{"formula": "amorphous CoNb (atomic ratio Co:Nb = 80:20)", "xc": "r2SCAN meta-GGA", "remark": "a learned potential made the glass", "density [g/cm³]": 8.91}
{"formula": "Sr2EuFeO5", "sg": "Fmmm", "xc": "r2SCAN+U", "mean electron mass [m_e]": 19.00}
{"formula": "zirconium palladium arsenide ZrPd4As2", "sg": "P4_2/mnm", "xc": "r2SCAN meta-GGA", "interband ε2 (3 eV)": 12, "interband ε2 (5 eV)": 7.3}
{"formula": "LuWO4", "sg": "P2/c", "xc": "HSE06 hybrid DFT", "calculated least direct gap [eV]": 1.65}